Calculated properties

According to DFT-r2SCAN, CaCuBi (Pnma) (remark: doubtful: it relaxed to a cell whose proportions differ from the given one's by over 8%) has a cell volume of 297.8 Å³ and a number of formula units Z of 4. At the rigid-ion Morse (force field) level, delafossite copper aluminum oxide (R-3m) shows a unit cell volume (hexagonal axes) of 118.1 Å³ and a number of atoms in the cell of 12. According to DFT-r2SCAN, BiPt5Se3 (Pc) has a volume of the conventional unit cell (Z = 2) of 356.9 Å³ and a volume per atom of 19.83 Å³. According to DFT-HSE06, Lu3Zn2Ga (P4/mmm) has a volume of the conventional unit cell of 129.2 Å³ and a number of formula units Z of 1. At the BEEF-vdW level, CuV2S4 (Fd-3m) shows a cell volume of 984.5 Å³, a number of atoms in the cell of 56 and a volume per atom of 17.58 Å³. At the DFT-r2SCAN level, Ca6InO8 (Fm-3m) shows a cell volume V (60 atoms) of 868.2 Å³. According to DFT-PBEsol, AuCu2Bi3 (P-3m1) has a conventional cell volume of 266.8 Å³, a number of formula units Z of 2 and a volume per atom of 22.23 Å³. According to r2SCAN+rVV10, MgSi2P2Cl2 (R-3m) has a cell volume V (hexagonal axes, Z = 3) of 448.6 Å³ and a volume per atom of 21.36 Å³. At the GFN1-xTB (tight binding) level, Ge7Si (P3m1) shows a cell volume V of 192.1 Å³, a number of formula units Z of 1 and a volume per atom of 24.02 Å³. According to DFT-r2SCAN, hexagonal lanthanum oxide has a volume of the unit cell of 82.17 Å³ and a number of atoms in the cell of 5. At the r2SCAN+D3(BJ) level, calomel (mercurous chloride) shows a unit cell volume (8 atoms) of 218.0 Å³. At the DFT-r2SCAN level, CdO (R3m) shows a cell volume (hexagonal axes) of 488.6 Å³ and a number of formula units Z of 15. According to r2SCAN+rVV10, Na2BiInSe4 (P2/m) has a cell volume V (Z = 1) of 200.8 Å³. At the DFT-r2SCAN level, MgMn5P3 (Cmcm) shows a conventional cell volume (36 atoms) of 551.5 Å³. According to DFT-r2SCAN, Ba4Sb2O (I4mm) has a cell volume V (14 atoms) of 513.8 Å³. At the r2SCAN+U+rVV10 level, Tl2CrCl4 (I4/mmm) shows a unit cell volume (14 atoms) of 381.1 Å³.